With r2SCAN+rVV10, we obtain for Er6Ga2Al [Pnma] a density of 8.85 g/cc, a formation energy with respect to competing phases of 22 meV atom⁻¹ and a DOS at the Fermi level of 0.74 per eV per atom.
With DFT-r2SCAN, we obtain for Li2Ca2P6O18·8H2O [P-1] a G-modulus of 19.8 GPa, an E-modulus of 50.8 GPa, a lateral contraction ratio ν of 0.28, a density of 2.25 g/cc, a B of 36.3 GPa and a universal elastic anisotropy index of 1.2.
With r2SCAN+rVV10 shifted to the HSE06 gap, we obtain for BF3 [P2_1/c] a static index of refraction (electronic only) of 1.32, a high-frequency dielectric constant ε∞ of 1.74, an index of refraction at 589 nm of 1.32, a zero-frequency electronic birefringence Δn(0) of 0.028, an optical anisotropy Δn (589 nm) of 0.028 and a V-number of 140.
With DFT-r2SCAN, we obtain for YScCu2 [P4/mmm] a ρλ along the worst axis of 14.9 ×10⁻¹⁶ Ω m².